When Ba3PtAs in P2_1/c, #14 is calculated with r2SCAN+rVV10, the magnetic moment is 0.13 μB per atom.

When RbCaPS4 in P2_1/m, #11 is calculated with r²SCAN, the magnetic moment is 0.00 μB per atom.

We ran BEEF-vdW on VGeO2 in R-3m, #166 and found that its magnetic moment is 0.45 μB per atom.

When CaSc7Ta2C6Cl6 in C2/m is calculated with r²SCAN, the magnetic moment is 0.00 μB per atom.

When GdH3 in P6_3/mmc, #194 (under biaxial strain of +2% in the (0001) plane) is calculated with PBEsol+SOC, the magnetic moment is 1.74 μB per atom.

We ran PBEsol+SOC on Cs2LiCoF6 in P-3m1, #164 and found that its magnetic moment is 0.40 μB per atom.

When Pt3Cd7 in Imm2, #44 is calculated with r²SCAN, the magnetic moment is 0.00 μB per atom.

We ran PBEsol on Ti3MoSe6 in R-3, #148 and found that its magnetic moment is 0.06 μB per atom.

When MnFe in Cmmm, #65 (+2.4% biaxial (010) strain at constant perpendicular cell length) is calculated with PBEsol (remark: doubtful), the magnetic moment is 0.00 μB per atom.

We ran r2SCAN+rVV10 on the (100) surface of WCoPt2 in I4/mmm (7.5 Å film) and found that its magnetic moment is 0.38 μB per atom.

When 1T-VSe2 is calculated with r2SCAN+rVV10 (remark: the magnetic order is undecided), the magnetic moment is 0.36 μB per atom.

We ran r2SCAN+rVV10 on ZrWO5 in P-1, #2 and found that its magnetic moment is 0.00 μB per atom.

We ran r²SCAN on Fe4Co2SiGe in P-4m2, #115 (1:1 superlattice) and found that its magnetic moment is 1.38 μB per atom.

When Li2AcIn in Fm-3m, #225 is calculated with r2SCAN+rVV10, the magnetic moment is 0.00 μB per atom.

When Th2Zn2Te in R-3m, #166 is calculated with r²SCAN, the magnetic moment is 0.00 μB per atom.

When In18As15S4 in R3, #146 is calculated with r2SCAN+rVV10, the magnetic moment is 0.00 μB per atom.

When NbCo6Al5 in Cmmm, #65 is calculated with WC, the magnetic moment is 0.18 μB per atom.

When Mg7Ga in P-6m2, #187 is calculated with r²SCAN, the magnetic moment is 0.00 μB per atom.

We ran r²SCAN on NbRuRhCu in Pmmm and found that its magnetic moment is 0.12 μB per atom.

We ran r²SCAN on GdNiBi in F-43m and found that its magnetic moment is 0.00 μB per atom.

When Fe2MoO6 in Aea2, #41 is calculated with r2SCAN+U, the magnetic moment is 0.00 μB per atom.

When Cu3SnO5 in Cm, #8 is calculated with r2SCAN+rVV10, the magnetic moment is 0.00 μB per atom.

We ran r2SCAN+U+rVV10 on RbCuCo2Br8 in P-3, #147 and found that its magnetic moment is 0.33 μB per atom.

When MnAlPb in Pnma is calculated with HSEsol, the magnetic moment is 1.31 μB per atom.

When Bi2ZnRhO6 in R3, #146 is calculated with r²SCAN, the magnetic moment is 0.10 μB per atom.

When VCrPt4 in Pmmm (-1.5% uniaxial strain along [010]) is calculated with AM05, the magnetic moment is 0.23 μB per atom.

We ran r²SCAN on ScV2Ga4 in I4/mmm, #139 and found that its magnetic moment is 0.00 μB per atom.

When NiInAlO4 in Imma, #74 is calculated with r2SCAN+U, the magnetic moment is 0.00 μB per atom.

When IrAu5 in C2/m, #12 is calculated with LAK, the magnetic moment is 0.14 μB per atom.

When AgGaS2 in P3m1, #156 is calculated with r²SCAN, the magnetic moment is 0.00 μB per atom.

We ran r²SCAN on Cs4AmO4 in C2/m, #12 and found that its magnetic moment is 0.56 μB per atom.

We ran r²SCAN on Rh2PtIn in I-4m2, #119 and found that its magnetic moment is 0.31 μB per atom.